Simulation summary

monoclinic Au5Ca4Ga3 [Cm, No. 8] by DFT (r2SCAN) => energy above hull (E_hull) 1 meV/atom, cohesive energy 3.60 eV atom⁻¹, DOS at EF 0.41 per eV per atom, bare Sommerfeld coefficient 11.5 mJ/(mol K²), density 8.66 g/cc, heat of formation with spin-orbit effects included -0.785 eV atom⁻¹
orthorhombic AsRh5Ti2 [Pbam, No. 55] by DFT (r2SCAN) => energy above hull (E_hull) 0.0 meV/atom, cohesive energy 5.74 eV atom⁻¹, DOS at EF 0.11 per eV per atom, bare Sommerfeld coefficient 2.00 mJ/(mol K²), density 10.13 g/cc
Ti5Ga3 [P63/mcm] by DFT (r2SCAN) => energy above hull (E_hull) 26 meV/atom, cohesive energy 4.47 eV atom⁻¹, DOS at EF 0.47 per eV per atom, bare Sommerfeld coefficient 8.96 mJ/(mol K²), density 5.66 g/cc
orthorhombic CoFeNiO4 [Imma, No. 74] by r²SCAN+U => phonon entropy at 50 K 2.8 J/(mol K), phonon entropy at 100 K 17.5 J/(mol K), phonon entropy at 200 K 63.0 J/(mol K), phonon entropy at 298 K 107.8 J/(mol K), phonon entropy at 600 K 210.0 J/(mol K), phonon entropy at 1000 K 294.7 J/(mol K)
tetragonal BaMgSb2 [P4/nmm, No. 129] by r²SCAN+rVV10 => cohesive energy 3.34 eV atom⁻¹, DOS at EF 0.13 per eV per atom, bare Sommerfeld coefficient 1.24 mJ/(mol K²), density 5.25 g/cc, heat of formation with spin-orbit effects included -0.935 eV atom⁻¹
orthorhombic CoCsScSe3 [Cmcm, No. 63] by r²SCAN+rVV10 => molar heat capacity at constant volume at 50 K 58.8 J/(mol K), molar heat capacity at constant volume at 100 K 105.6 J/(mol K), molar heat capacity at constant volume at 200 K 135.0 J/(mol K), molar heat capacity at constant volume at 298 K 142.8 J/(mol K), molar heat capacity at constant volume at 600 K 147.6 J/(mol K), molar heat capacity at constant volume at 1000 K 148.8 J/(mol K)
Y2IrPd3In2 [P3m1] by DFT (r2SCAN) => energy above hull (E_hull) 47 meV/atom, cohesive energy 4.86 eV atom⁻¹, DOS at EF 0.53 per eV per atom, bare Sommerfeld coefficient 10.08 mJ/(mol K²), density 9.52 g/cc, heat of formation with spin-orbit effects included -0.794 eV atom⁻¹
tetragonal Al5Co4Ir [P4/mmm, No. 123] by DFT (r2SCAN) => energy above hull (E_hull) 14 meV/atom, cohesive energy 5.03 eV atom⁻¹, DOS at EF 0.24 per eV per atom, bare Sommerfeld coefficient 5.5 mJ/(mol K²), density 7.91 g/cc, heat of formation with spin-orbit effects included -0.630 eV atom⁻¹
monoclinic GdO9Ta3 [C2/m, No. 12] by DFT (r2SCAN) => molar heat capacity at constant volume at 50 K 39 J/(mol K), molar heat capacity at constant volume at 100 K 101 J/(mol K), molar heat capacity at constant volume at 200 K 194 J/(mol K), molar heat capacity at constant volume at 298 K 244 J/(mol K), molar heat capacity at constant volume at 600 K 299 J/(mol K), molar heat capacity at constant volume at 1000 K 315 J/(mol K)
tetragonal Al2CoIr [P4/mmm, No. 123], (001) biaxial strain, ε∥ = +3%, ε⊥ = 0 by PBEsol+DMFT => coefficient of the T-linear term in the electronic heat capacity 7.328 mJ/(mol K²)
orthorhombic FeMnRu2 [Imm2, No. 44] by DFT (r2SCAN) => energy above hull (E_hull) 89 meV/atom, cohesive energy 5.09 eV atom⁻¹, DOS at EF 0.81 per eV per atom, bare Sommerfeld coefficient 7.68 mJ/(mol K²), density 9.87 g/cc
tetragonal Au7InSr2 [P-4m2, No. 115] by DFT (r2SCAN) => energy above hull (E_hull) 39 meV/atom, cohesive energy 3.53 eV atom⁻¹, DOS at EF 0.38 per eV per atom, bare Sommerfeld coefficient 8.9 mJ/(mol K²), density 12.02 g/cc, heat of formation with spin-orbit effects included -0.537 eV atom⁻¹